First-principles data

Y$_4$PdAg$_2$Ga (#166) by r²SCAN -> interband contribution to ε$_2$ at 0.5 eV 60, interband contribution to ε$_2$ at 0.75 eV 42, interband contribution to ε$_2$ at 1 eV 26, interband contribution to ε$_2$ at 1.25 eV 17, interband contribution to ε$_2$ at 1.5 eV 12, interband contribution to ε$_2$ at 2 eV 9.5
Fm-3m LaS(100) on I-42d MgSiAs2(001) by r2SCAN+rVV10 -> shortest interatomic distance across the interface 2.90 angstrom, interfacial dipole shift -3.29 eV
Y2HfIr2In3 (Amm2) by r²SCAN -> real relative permittivity (n² − k²) at 633 nm -2.5, imaginary part of the dielectric function at 633 nm 20
Rb$_3$PuF$_6$ (#5) by r2SCAN+U -> n(F 2p) per atom summed over filled states 5.7, DOS-weighted average of E − E$_{VBM}$ over occupied F 2p states -5.02 eV